DFT results

Mn₂Fe₄CoPd₅ [Pmm2] was studied in HSE06 (remark: not the ground state), where its magnetic moment equals 24.52 μB/formula unit.
K2SrSn4 [Cmc21] was studied in r2SCAN, where its magnetic moment equals 0.00 μB/formula unit.
layered LiVO₂ [R3̄m] was studied in vdW-DF2 (remark: in its own antiferromagnetic order), where its magnetic moment equals 0.00 μB/formula unit.
Within r2SCAN, Sc₄ZrTl₃ [I4/mcm] is found to have a magnetic moment of 0.00 μB/formula unit.